With DFT (PBE), we obtain for Cs4MnNi3F12 in R-3m (remark: another spin order may be lower) a net magnetic moment of 11.0 μB/formula unit. Calculations on KAl2F7 in P4/mbm with DFT (r2SCAN) yield a net magnetic moment of 0.00 μB/formula unit. Calculations on Cr2SiO4 (chromium(II) orthosilicate) in #70 with r2SCAN+U yield a net magnetic moment of 0.00 μB/formula unit. Calculations on AgPb3SbTe5 in R3m with r2SCAN+rVV10 yield a net magnetic moment of 0.00 μB/formula unit. Calculations on ZnMn2O3 in P3m1 with DFT (r2SCAN) yield a net magnetic moment of 0.00 μB/formula unit. Calculations on Y2CoAl in #123 with DFT (r2SCAN) (remark: other calculations of this phase find no net moment) yield a net magnetic moment of 0.84 μB/formula unit. Calculations on UCuP2 in #129 with DFT (PBEsol) (remark: another spin order may be lower) yield a net magnetic moment of 2.00 μB/formula unit. Calculations on Cs3InCl6 in #225 with DFT (r2SCAN) yield a net magnetic moment of 0.00 μB/formula unit.